Q: What does HSE give for B diffusing interstitially in bixbyite indium sesquioxide (charge state +3)?
A: The migration barrier (in all three dimensions) is 1.91 eV.